First-principles data

We ran r2SCAN on rhombohedral NH₄PbCl₃ [R3, No. 146] and found that its electrons per atom (filled shells, Pb 6p) is 1.0, its band centre from the valence band top (filled shells, Pb 6p) is -3.09 eV, its electrons per atom (filled shells, Cl 3p) is 5.6 and its band centre from the valence band top (filled shells, Cl 3p) is -2.15 eV.
When trigonal Pt₃TeSe₂ [P3̄m1, No. 164] (spin-orbit: if heavy) is calculated with the Boltzmann equation for a metal (r²SCAN, scaled by Ziman's formula, with PBEsol's spin-orbit correction), the phonon-limited resistivity at 77 K by Ziman's formula in r2SCAN, with any correction for spin-orbit coupling is 4.23 μΩ cm.